DFT results

| Formula | Space group | Functional | Mean bond length between the Be site and its 4 nearest neighbours [Å] |
|---|---|---|---|
| Be2Si2P3As | C2, No. 5 | r2SCAN | 2.197 |